Calculated properties

[r²SCAN] Ir2Si3Te3 [R-3]: unit-cell volume (hexagonal axes, 96 atoms) = 2082 Å³
[PBEsol] MoN3W2 [P-62c]: volume of the conventional unit cell (12 atoms) = 120.5 Å³
[r²SCAN] Nb2AuAl [I4/mmm]: unit-cell volume (Z = 2) = 134.2 Å³, volume per atom = 16.78 Å³
[r²SCAN] InLa6Mg [P4/mmm]: unit-cell volume (8 atoms) = 266.2 Å³, volume per atom = 33.27 Å³
[PET-OMat-S (machine-learned potential)] CaCo3GeSn [P-6m2]: volume of the unit cell = 98.40 Å³, number of formula units Z = 1
[r2SCAN+rVV10] S2SeSr4Te [Cmmm]: volume of the unit cell = 488.6 Å³, number of formula units Z = 2, volume per atom = 30.54 Å³
[PBEsol] Co2Ta [Fd-3m]: volume of the conventional unit cell = 293.2 Å³, number of atoms in the cell = 24, volume per atom = 12.22 Å³
[BEEF-vdW] molybdenum trichloride [Pm-3m]: unit cell volume = 112.5 Å³, number of atoms in the cell = 4, volume per atom = 28.12 Å³